{"compound": "Sc2Mg5Zr", "space_group": "Amm2", "method": "DFT (r2SCAN)", "formation energy [eV per atom]": 0.00}
{"compound": "Ga0.875In0.125As/GaP0.3125As0.6875 heterostructure on GaAs(001)", "method": "HSE06 + SOC", "electron barrier from the first layer into the second [eV]": 0.318, "hole barrier from the first layer into the second [eV]": 0.143, "calculated first layer's gap [eV]": 1.09, "calculated second layer's gap [eV]": 1.55}